Calculated properties

| Compound | Space group | Method | Result |
|---|---|---|---|
| KNiBr3 | Pnma | r2SCAN+U+rVV10 | Vzz(K) -1.19 ×10²¹ V/m²; electric field gradient asymmetry η at the potassium nucleus 0.55; abs(CQ) for K 1.74 MHz; highest zero-field quadrupole resonance frequency of the K nuclei 0.913 MHz; Vzz(Ni) -3.01 ×10²¹ V/m²; electric field gradient asymmetry η at the nickel nucleus 0.00 |
| Sc5TiP6 | C2/m | r²SCAN | Vzz(Ti) 0.13 ×10²¹ V/m²; electric field gradient asymmetry η at the titanium nucleus 0.24; abs(CQ) for Ti 0.793 MHz; highest zero-field quadrupole resonance frequency of the Ti nuclei 0.169 MHz |
| Bi2NiRhO8 | P2/m | r2SCAN+U | Vzz(Bi) 22.2 ×10²¹ V/m²; electric field gradient asymmetry η at the bismuth nucleus 0.94; abs(CQ) for Bi 227 MHz; highest zero-field quadrupole resonance frequency of the Bi nuclei 34.9 MHz; Vzz(Ni) -5.50 ×10²¹ V/m²; electric field gradient asymmetry η at the nickel nucleus 0.02 |
| Tl₃Ce₂VSe₆ | No. 12 | r2SCAN+rVV10 | Vzz(V) -2.16 ×10²¹ V/m²; electric field gradient asymmetry η at the vanadium nucleus 0.31; abs(CQ) for V 2.72 MHz; highest zero-field quadrupole resonance frequency of the V nuclei 0.577 MHz |
| La₄IrPd | No. 11 | r²SCAN | Vzz(Pd) -9.76 ×10²¹ V/m²; electric field gradient asymmetry η at the palladium nucleus 0.87; abs(CQ) for Pd 156 MHz; highest zero-field quadrupole resonance frequency of the Pd nuclei 42.1 MHz |
| TlCaTaS₄ | No. 11 | r2SCAN+rVV10 | Vzz(Ta) -11.5 ×10²¹ V/m²; electric field gradient asymmetry η at the tantalum nucleus 0.55; abs(CQ) for Ta 884 MHz; highest zero-field quadrupole resonance frequency of the Ta nuclei 183 MHz |
| Rb₃Mn₂Br₂Cl₅ | No. 139 | r2SCAN+U+rVV10 | Vzz(Mn) -0.45 ×10²¹ V/m²; electric field gradient asymmetry η at the manganese nucleus 0.00; abs(CQ) for Mn 3.56 MHz; highest zero-field quadrupole resonance frequency of the Mn nuclei 1.07 MHz; Vzz(Br) 11.5 ×10²¹ V/m²; electric field gradient asymmetry η at the bromine nucleus 0.00 |
| RbTeS₃ | No. 2 | r2SCAN+rVV10 | Vzz(Rb) 1.48 ×10²¹ V/m²; electric field gradient asymmetry η at the rubidium nucleus 0.85; abs(CQ) for Rb 4.77 MHz; highest zero-field quadrupole resonance frequency of the Rb nuclei 2.66 MHz; Vzz(Te) -33.3 ×10²¹ V/m²; electric field gradient asymmetry η at the tellurium nucleus 0.37 |
| Y₃RhIrPtZn₃ | No. 174 | r²SCAN | Vzz(Y) 3.02 ×10²¹ V/m²; electric field gradient asymmetry η at the yttrium nucleus 0.73; Vzz(Rh) -1.10 ×10²¹ V/m²; electric field gradient asymmetry η at the rhodium nucleus 0.00; Vzz(Zn) -2.22 ×10²¹ V/m²; electric field gradient asymmetry η at the zinc nucleus 0.58 |
| AgCuScCl6 | C2/c | r2SCAN+U | Vzz(Sc) 1.40 ×10²¹ V/m²; electric field gradient asymmetry η at the scandium nucleus 0.12; abs(CQ) for Sc 7.43 MHz; highest zero-field quadrupole resonance frequency of the Sc nuclei 1.59 MHz |
| Sc4RuAl | C2/c | r²SCAN | Vzz(Ru) -13.6 ×10²¹ V/m²; electric field gradient asymmetry η at the ruthenium nucleus 0.99; abs(CQ) for Ru 152 MHz; highest zero-field quadrupole resonance frequency of the Ru nuclei 40.2 MHz; Vzz(Al) 1.75 ×10²¹ V/m²; electric field gradient asymmetry η at the aluminum nucleus 0.24 |
| La3IrIn3Si2 | P-62m | r²SCAN | Vzz(La) -3.08 ×10²¹ V/m²; abs(CQ) for La 15.3 MHz; highest zero-field quadrupole resonance frequency of the La nuclei 3.13 MHz; Vzz(In) -15.5 ×10²¹ V/m²; electric field gradient asymmetry η at the indium nucleus 0.26 |
| Ba₂NiRuO₆ | No. 225 | r2SCAN+U | Vzz(Ba) 0.00 ×10²¹ V/m²; Vzz(Ni) 0.00 ×10²¹ V/m²; Vzz(Ru) 0.00 ×10²¹ V/m²; Vzz(O) 7.68 ×10²¹ V/m²; electric field gradient asymmetry η at the oxygen nucleus 0.00; abs(CQ) for O 4.75 MHz |
| Ti4Mo2In3C3 | C2/c | r²SCAN | Vzz(Mo) 3.02 ×10²¹ V/m²; electric field gradient asymmetry η at the molybdenum nucleus 0.39; abs(CQ) for Mo 1.61 MHz; highest zero-field quadrupole resonance frequency of the Mo nuclei 0.469 MHz |
| C₃H₇N₂O₄PS | No. 14 | r2SCAN+rVV10 | Vzz(P) -3.48 ×10²¹ V/m²; electric field gradient asymmetry η at the phosphorus nucleus 0.62; Vzz(S) 18.9 ×10²¹ V/m²; electric field gradient asymmetry η at the sulfur nucleus 0.76; abs(CQ) for S 31.7 MHz; highest zero-field quadrupole resonance frequency of the S nuclei 17.3 MHz |
| TiNi4Pt | F-43m | r²SCAN | Vzz(Ti) 0.00 ×10²¹ V/m²; Vzz(Ni) 0.80 ×10²¹ V/m²; electric field gradient asymmetry η at the nickel nucleus 0.00; abs(CQ) for Ni 3.13 MHz; highest zero-field quadrupole resonance frequency of the Ni nuclei 1.56 MHz; Vzz(Pt) 0.00 ×10²¹ V/m² |
| ScMgAl₂ | No. 123 | r²SCAN | Vzz(Sc) -0.56 ×10²¹ V/m²; electric field gradient asymmetry η at the scandium nucleus 0.00; abs(CQ) for Sc 2.95 MHz; highest zero-field quadrupole resonance frequency of the Sc nuclei 0.633 MHz; Vzz(Mg) 0.47 ×10²¹ V/m²; electric field gradient asymmetry η at the magnesium nucleus 0.00 |
| KBa₄Sb₃O₁₂ | No. 229 | r²SCAN | Vzz(K) 0.00 ×10²¹ V/m²; Vzz(Ba) 2.61 ×10²¹ V/m²; electric field gradient asymmetry η at the barium nucleus 0.00; abs(CQ) for Ba 14.9 MHz; highest zero-field quadrupole resonance frequency of the Ba nuclei 7.46 MHz; Vzz(Sb) -37.9 ×10²¹ V/m² |
| Ni₃PdTe₈ | No. 12 | r2SCAN+rVV10 | Vzz(Pd) 1.85 ×10²¹ V/m²; electric field gradient asymmetry η at the palladium nucleus 0.05; abs(CQ) for Pd 29.5 MHz; highest zero-field quadrupole resonance frequency of the Pd nuclei 8.83 MHz |
| Ag₂CdGeS₄ | No. 33 | r²SCAN | Vzz(Cd) -3.15 ×10²¹ V/m²; electric field gradient asymmetry η at the cadmium nucleus 0.96; Vzz(Ge) 0.52 ×10²¹ V/m²; electric field gradient asymmetry η at the germanium nucleus 0.51; abs(CQ) for Ge 2.47 MHz; highest zero-field quadrupole resonance frequency of the Ge nuclei 0.403 MHz |
| K2RuTe3O12 | R-3m | r²SCAN | Vzz(K) 0.25 ×10²¹ V/m²; electric field gradient asymmetry η at the potassium nucleus 0.00; abs(CQ) for K 0.360 MHz; highest zero-field quadrupole resonance frequency of the K nuclei 0.180 MHz; Vzz(Ru) -15.1 ×10²¹ V/m²; electric field gradient asymmetry η at the ruthenium nucleus 0.00 |
| Y₂Au₆Al₃ | No. 167 | r²SCAN | Vzz(Y) 3.91 ×10²¹ V/m²; electric field gradient asymmetry η at the yttrium nucleus 0.00; Vzz(Al) 1.82 ×10²¹ V/m²; electric field gradient asymmetry η at the aluminum nucleus 0.74; abs(CQ) for Al 6.44 MHz; highest zero-field quadrupole resonance frequency of the Al nuclei 1.78 MHz |
| Pd₄Sn₃Ge | No. 6 | r²SCAN | Vzz(Ge) 6.02 ×10²¹ V/m²; electric field gradient asymmetry η at the germanium nucleus 0.82; abs(CQ) for Ge 28.5 MHz; highest zero-field quadrupole resonance frequency of the Ge nuclei 4.48 MHz |
| Nb₆RuPd | No. 139 | r²SCAN | Vzz(Ru) -13.1 ×10²¹ V/m²; electric field gradient asymmetry η at the ruthenium nucleus 0.00; abs(CQ) for Ru 146 MHz; highest zero-field quadrupole resonance frequency of the Ru nuclei 43.8 MHz; Vzz(Pd) -7.46 ×10²¹ V/m²; electric field gradient asymmetry η at the palladium nucleus 0.00 |